Calculated properties

1. zirconium titanate (Pnc2, orthorhombic): PBEsol unit cell volume (12 atoms) 134.7 Å³
2. Cu3S2Se (R3m, rhombohedral): HSE06 conventional cell volume (hexagonal axes) 329.6 Å³, number of atoms in the cell 18
3. scandium indium nitride (ScInN2) (Cm, monoclinic): RPBE unit cell volume 377.8 Å³, number of atoms in the cell 24, volume per atom 15.74 Å³
4. orthorhombic iridium monosilicide: PBE+D3 unit cell volume 111.7 Å³, number of atoms in the cell 8, volume per atom 13.96 Å³
5. intermetallic TlGaBi2 (P4/mmm, tetragonal): PBEsol unit cell volume (4 atoms) 108.1 Å³
6. TiSeO5 (C2/c, monoclinic): r²SCAN volume of the unit cell (28 atoms) 377.2 Å³, volume per atom 13.47 Å³
7. intermetallic PtIn3 (I4/mmm, tetragonal): PET-OMat-S (machine-learned potential) cell volume V (8 atoms) 175.2 Å³
8. intermetallic TiNbAl3Pt3 (Pmm2, orthorhombic): HSE06 volume of the unit cell 246.9 Å³, number of atoms in the cell 16
9. intermetallic CaCu4Al (Cmmm, orthorhombic): PBEsol unit cell volume 181.3 Å³, number of formula units Z 2, volume per atom 15.11 Å³
10. C9H7ClN2 (P-1, triclinic): r2SCAN+rVV10 unit cell volume (38 atoms) 378.9 Å³
11. intermetallic MnNb (Pm-3m, cubic): PBEsol cell volume 27.72 Å³, number of atoms in the cell 2
12. BaFe2S3 (Cmcm): PBE volume of the conventional unit cell (Z = 4) 484.8 Å³